Simulation summary

PBEsol run on ScHf4Fe5 (No. 123), on the lattice of ScTa4Fe5 finished: mean distance to the nearest neighbour = 2.606 Å, mean distance from the Hf site to its 8 nearest neighbours = 2.622 Å
PBEsol run on NpB12 (No. 225) (remark: doubtful) finished: mean distance to the nearest neighbour = 1.775 Å
r2SCAN run on (1 1 0)-oriented Mg4La2AuAg surface (No. 38), 4.0 Å film finished: mean distance to the nearest neighbour = 2.829 Å, distance between the film's outermost nuclei = 3.605 Å, shortest distance between two atoms = 2.691 Å
r2SCAN run on (11-20)-oriented La3P2 surface (No. 166), 8.3 Å film finished: mean distance to the nearest neighbour = 2.825 Å, distance between the film's outermost nuclei = 6.082 Å, shortest distance between two atoms = 2.729 Å
r2SCAN run on GePbC (P-3m1), (11-20) surface, 7.7 Å film finished: mean distance to the nearest neighbour = 2.006 Å, distance between the film's outermost nuclei = 6.048 Å, shortest distance between two atoms = 1.829 Å
r2SCAN run on Pt4Pd3Si (No. 139), +3.38% shear strain between [110] and [001] finished: mean distance to the nearest neighbour = 2.653 Å, shortest distance from Pt to its first shell of neighbours = 2.619 Å, longest distance from Pt to its first shell of neighbours = 2.858 Å
r2SCAN run on AuAg4Al (Cmmm), (010) surface, 12.5 Å film finished: mean distance to the nearest neighbour = 2.814 Å, distance between the film's outermost nuclei = 10.47 Å, shortest distance between two atoms = 2.804 Å
PBEsol run on Cu2Al, (001)-oriented film, about 11 Å thick, with Ag for the outermost Al finished: mean distance to the nearest neighbour = 2.524 Å, height between the outermost atoms = 9.557 Å, distance from a replaced site to the nearest atom of the rest of the film = 2.595 Å
r2SCAN run on CuAl7 (No. 123), on the lattice of AgAl7 finished: mean distance to the nearest neighbour = 2.800 Å, mean distance from the Cu site to its 12 nearest neighbours = 2.804 Å
r2SCAN run on (11-20)-oriented BaPdInGa surface (No. 160), 6.7 Å film finished: mean distance to the nearest neighbour = 2.780 Å, distance between the film's outermost nuclei = 5.207 Å, shortest distance between two atoms = 2.528 Å
rVV10 run on InSeH (No. 2), on the lattice of AuSeH finished: mean distance to the nearest neighbour = 1.995 Å, mean distance from the In site to its first shell of neighbours = 2.824 Å
PBEsol run on ordered Si0.5Ge0.25Sn0.25 (No. 156), -3% biaxial strain in the (10-10) plane, other dimensions held finished: mean distance to the nearest neighbour = 2.399 Å, shortest distance from Ge to its first shell of neighbours = 2.347 Å, longest distance from Ge to its first shell of neighbours = 2.521 Å